Simulation summary

| Crystal | Space group | Functional | Result |
|---|---|---|---|
| Pb2As2Po5 | P-3m1 | r2SCAN+rVV10 | first-neighbor distance r(As–Po) 2.95 Å; first-neighbor distance r(Pb–Po) 3.27 Å |
| In₂ZnLa | Cmcm, orthorhombic | r²SCAN | real part of the dielectric function at 633 nm 0.26; optical dielectric constant (imaginary part, 633 nm) 28 |